A 2D slab of GaInSe$_2$ [P3m1, #156] (2 layers) was studied in PBE+D3(BJ), where its cleavage energy equals 0.3 J/m2.
Within r2SCAN+D3(BJ), a 2D slab of Sb$_4$S$_3$Se$_3$ [Pmn2$_1$, #31] (2 layers) is found to have a cleavage energy of 0.5 J/m2.
Within PBE+D3(BJ), a sheet of GeSiP2 [Cm] (1 layer) is found to have a cleavage energy of 0.4 J/m2.
A 2D slab of cadmium dichloride (CdCl$_2$) [R$\bar{3}$m, #166] (1 layer) was studied in PBE+D3, where its cleavage energy equals 0.2 J/m2.
A 2D slab of W$_2$SSe$_3$ [P2/m, #10] (2 layers) was studied in SevenNet-l3i5+D3(BJ) (machine-learned potential), where its cleavage energy equals 0.5 J/m2.
Within r2SCAN+D3(BJ), a 2D slab of SnGeBi$_4$Se$_8$ [Cm, #8] (2 layers) is found to have a cleavage energy of 0.3 J/m2.
Within PBE+D3(BJ), a 2D slab of Sn$_3$CuO$_4$ [Pmm2, #25] (3 layers) is found to have a cleavage energy of 0.5 J/m2.
A 2D slab of SnZrSe$_4$ [P2/m, #10] (1 layer) was studied in PBE+D3(BJ), where its cleavage energy equals 0.4 J/m2.
Within PET-OMat-S+D3(BJ) (machine-learned potential), a 2D slab of BiSbSe$_2$Te [R3m, #160] (3 layers) is found to have a cleavage energy of 0.4 J/m2.
A sheet of Sn2S3Se [Pmc21] (2 layers) was studied in MACE-MPA-0+D3(BJ) (machine-learned potential), where its cleavage energy equals 0.4 J/m2.
Within MACE-MPA-0+D3(BJ) (machine-learned potential), a 2D slab of indium(II) telluride (InTe) [R3m, #160] (1 layer) is found to have a cleavage energy of 0.3 J/m2.
Within PBE+D3(BJ), a 2D slab of beta-tellurium(IV) oxide (2 layers) is found to have a cleavage energy of 0.5 J/m2.